When ScMg3W6Si8 [P1] is calculated with r2SCAN, the cell volume (Z = 1) is 277.0 Å³ and the volume per atom is 15.39 Å³. When In₃AlN₄ [P3m1] is calculated with PET-OMAD-S (machine-learned potential), the unit-cell volume (8 atoms) is 113.9 Å³.